DFT results

Q: What does DFT-r2SCAN give for YLuSb in P4/nmm?
A: The unit cell volume is 163.3 Å³ and the number of atoms in the cell is 6.

Q: What does PET-MAD-S 1.6 (machine-learned potential) give for La4Rh4PbSi3 in I4mm?
A: The unit cell volume is 541.5 Å³ and the number of formula units Z is 2.

Q: What does DFT-r2SCAN give for Al4GeC4 in P63mc?
A: The unit cell volume (18 atoms) is 208.4 Å³.

Task: estimate the PET-OMAD-S (machine-learned potential) result for Sr2Ga2Al2TeS7 in Cm.
Answer: unit cell volume 669.1 Å³ and number of atoms in the cell 28

Task: estimate the DFT-r2SCAN result for ZrRu2Zn in Fm-3m.
Answer: unit cell volume 244.3 Å³, number of atoms in the cell 16 and volume per atom 15.27 Å³

Q: What does DFT-r2SCAN give for TlSr2ScO5 in Ima2?
A: The unit cell volume (Z = 4) is 554.0 Å³ and the volume per atom is 15.39 Å³.

Q: What does DFT-r2SCAN give for Ba2GdCu3O6 in P4/mmm?
A: The unit cell volume is 177.5 Å³ and the number of atoms in the cell is 12.

Task: estimate the DFT-PBEsol result for Ti2TaNbN4 in R3m.
Answer: unit cell volume (hexagonal axes) 238.1 Å³ and number of formula units Z 3

Task: estimate the r2SCAN+rVV10 result for TlAgHg2Cl8 in P-1.
Answer: unit cell volume (Z = 1) 315.1 Å³

Q: What does PET-OMAD-S (machine-learned potential) give for NaLi2Au3C6 in R32?
A: The unit cell volume (hexagonal axes) is 625.6 Å³ and the number of atoms in the cell is 36.

Task: estimate the DFT-PBEsol result for NaSbF6 in Fm-3m.
Answer: unit cell volume 598.5 Å³ and number of atoms in the cell 32

Q: What does DFT-r2SCAN give for Mn2Ir in Cmmm?
A: The unit cell volume (Z = 4) is 165.5 Å³.